DFT results

Compound & Space group & Method & Longest Cl bond length in the first coordination shell [Å] \\
\hline
C4Cl4S3 & P-1 & HSE06+D3 & 2.036 \\